Im-3m Nb(110) with an I41/amd ZrSiO4(110) overlayer / r2SCAN+rVV10 (remark: an idealized interface; this method failed its lab check) / inverse interface capacitance (electronic and ionic response): -0.3 m²/F / excess equivalent oxide thickness Δteq with ions relaxed in the field: -0.1 Å